## Ti3Nb2Pd (P4/mmm)
BEEF-vdW results
unit-cell volume: 101.7 Å³
number of atoms in the cell: 6